Q: What does r²SCAN give for Sr2CrN3 [P-1, triclinic]?
A: The rms displacement of N along the a axis at 298 K is 0.102 Å, the r.m.s. amplitude of vibration of nitrogen parallel to the b axis at 298 K is 0.092 Å and the rms thermal displacement of N atoms parallel to c at 298 K is 0.086 Å.

Q: What does HSE06 + spin-orbit coupling give for holes in chalcopyrite ZnSnN2 [I-42d]?
A: The thermopower S with 1e+18 carriers/cm³ at 600 K is 708 μV/K, the thermopower S with 1e+19 carriers/cm³ at 600 K is 510 μV/K, the thermopower S with 1e+20 carriers/cm³ at 600 K is 314 μV/K and the thermopower S with 1e+21 carriers/cm³ at 600 K is 137 μV/K.